First-principles data

When Ga on In's site in InGa7N8 in Cm (in equilibrium with the phases into which the crystal would decompose) is calculated with r²SCAN with HSE06 band edges (remark: Its formation energy is below zero at every Fermi level, so either the crystal takes up this defect in bulk, or a competing phase that would limit it isn't listed), the defect formation energy at mid-gap is -0.55 eV.
When monoclinic monocalcium aluminate (CaAl₂O₄) in P2₁/m, No. 11 is calculated with DFT-r2SCAN, the E_f is -3.33 eV/atom. As measured, CaAl2O4 (P21/c) has a formation enthalpy of -2327 kJ/mol (298 K).
When tetragonal Ni₆SbAs in P4/mmm, No. 123 is calculated with DFT-r2SCAN (remark: metallic, and in good metals electrons carry most of the heat), the bulk/shear modulus ratio is 2.73, the v_l is 5.24 km s⁻¹, the speed of sound (transverse waves) is 2.60 km s⁻¹, the v_m is 2.92 km s⁻¹, the characteristic Debye temperature Θ is 380 K and the κ_ph,min is 1.1 W/(m K).
When electron transport in tetragonal Ag₆TaVS₈ in P4̄m2, No. 115 is calculated with r²SCAN+SOC (remark: The undoped crystal's own electrons and holes change the coefficient by 10 μV/K or more up to 10¹⁸ per cm³ at 600 K and up to 10¹⁹ at 900 K, and the second set's often at heavier doping and lower temperature too. Those values, of which some even have their sign reversed, hang on the gap, and on giving electrons and holes the same relaxation time. r2SCAN usually makes a gap too narrow. HSE06 gives these bands a gap of 1.84 eV; The electrons are so heavy that they may hop rather than move in bands, which the calculation assumes), the maximum S²σ/τ at 300 K is 8.2 ×10¹⁰ W/(m K² s), the maximum S²σ/τ at 600 K is 8.3 ×10¹⁰ W/(m K² s) and the maximum S²σ/τ at 900 K is 6.9 ×10¹⁰ W/(m K² s).
We ran DFT-r2SCAN on Ba2CuZnO2Se2 in P3m1 and found that its logarithmic derivative of the magnetic moment with respect to volume is 1.36 and its hydrostatic bulk modulus is 54.8 GPa.
We ran r²SCAN+rVV10 on cubic YPt₃(111) deposited on rhombohedral Bi₂Te₂Se(0001) and found that its shortest nearest-neighbor distance across the interface is 2.62 Å.
When orthorhombic Ca₂MoO₄ in Pbca, No. 61 is calculated with DFT-HSE06, the calculated energy gap is 1.69 eV.
When monoclinic Pb₂YNbO₆ in C2/c, No. 15 is calculated with DFT-r2SCAN, the total magnetic moment per atom is 0.00 μB/atom.
We ran DFT-r2SCAN on tetragonal RhPt₂Cu in I4/mmm, No. 139 and found that its mean net atomic charge of Rh from Bader analysis is 0.17 e, its mean net atomic charge of Pt from Bader analysis is -0.28 e and its mean net atomic charge of Cu from Bader analysis is 0.40 e.
We ran DFT-r2SCAN on CaPd6Sn4 in P-6m2 and found that its D(E_F) is 0.30 per eV per atom.
We ran r²SCAN+U on monoclinic RbFePaO₅ in C2/c, No. 15 and found that its electron density-of-states effective mass is 0.98 m₀, its 300 K effective density of conduction-band states N_C is 2.4e+19 per cm³, its CB1–CB2 separation within the CBM spin channel is 0.43 eV, its m_h is 3.7 m₀, its DOS effective mass m*_DOS (holes) is 3.5 m₀ and its valence-band effective DOS at 300 K is 1.7e+20 per cm³.
We ran DFT (LDA) on the (101̄1) hexagonal Ti₄AlC₃ surface in P6₃/mmc, No. 194 and found that its E_surf is 2.62 J/m^2.